Calculated properties

Formula; Symmetry; Functional; Result
cubic double perovskite barium zinc tungstate; -; GGA-PBEsol; "conventional cell volume 534.6 Å³; number of formula units Z 4"
V5IrBe2; P-4m2; r²SCAN; unit cell volume (8 atoms) 96.72 Å³
Ga4Te2SeS; R3m; LDA; "conventional cell volume (hexagonal axes) 605.3 Å³; number of formula units Z 3"
NiAs-type NiPb; -; r²SCAN; unit cell volume (Z = 2) 74.64 Å³
lead selenide; Cmcm; rev-vdW-DF2; "unit cell volume 230.2 Å³; number of formula units Z 4; volume per atom 28.77 Å³"
LiBa3SrB3N6; R-3m; GGA-PBEsol; unit cell volume (hexagonal axes, 42 atoms) 676.8 Å³
Al6NP4As; P3m1; TM; "volume of the unit cell 226.3 Å³; number of formula units Z 1; volume per atom 18.86 Å³"
La3SnC; Pm-3m; r²SCAN; "unit-cell volume 142.8 Å³; number of formula units Z 1"
LaPdIn2Si; Imm2; GGA-PBEsol; "unit cell volume 215.2 Å³; number of formula units Z 2; volume per atom 21.52 Å³"
AlGa3N4; Cm; GFN1-xTB (tight binding); "unit-cell volume 204.8 Å³; number of formula units Z 2"
GaBP2; R3m; PET-OMAD-S+D3(BJ) (machine-learned potential); "volume of the conventional unit cell (hexagonal axes) 181.8 Å³; number of atoms in the cell 12"
Li4ZnTeO6; Fdd2; HSE; "unit cell volume 893.8 Å³; number of formula units Z 8"
Y3PS6; Cmc2_1; r²SCAN; "volume of the conventional unit cell (40 atoms) 952.0 Å³; volume per atom 23.80 Å³"
Rb3NaV2Br9; C2/m; r²SCAN+U+rVV10; "volume of the unit cell (Z = 2) 902.4 Å³; volume per atom 30.08 Å³"
Ti3Mo5; Cmmm; GGA-PBEsol; "conventional cell volume 243.9 Å³; number of atoms in the cell 16"
C8H7BrO2Ru; P-1; r²SCAN+D3(BJ); "unit-cell volume 450.3 Å³; number of formula units Z 2"
sodium indate; R-3m; PBEsol+D3; volume of the conventional unit cell (hexagonal axes, Z = 3) 147.9 Å³
IrPdSi; P4/nmm; GGA-PBEsol; unit cell volume (6 atoms) 83.89 Å³
Hf2Zn3Al3; Pmmm; r²SCAN; cell volume V (Z = 1) 129.6 Å³
CsCu2VS4; Ama2; GGA-PBE; "cell volume 806.1 Å³; number of formula units Z 4; volume per atom 25.19 Å³"
MgHg2Cl6; C2/m; rVV10; "unit cell volume 452.0 Å³; number of atoms in the cell 18"
SrMgAg5; I-4m2; PET-OMAD-S (machine-learned potential); "conventional cell volume 278.2 Å³; number of atoms in the cell 14"
MnFeIn2O6; Pnma; r²SCAN+U+rVV10; "conventional cell volume 465.6 Å³; number of formula units Z 4"
TiPd2Ag4; C2/m; r²SCAN; "unit cell volume 228.8 Å³; number of formula units Z 2"